Calculated properties

MgCdCoAs2O8 (space group P1) by GGA-PBEsol -> longest Mg bond length in the first coordination shell 2.148 Å